Simulation summary

Compound & Space group & Method & Heat of formation [eV atom⁻¹] \\
\hline
RbTlZn2Br6 & C2/c & r²SCAN+rVV10 & -1.2 \\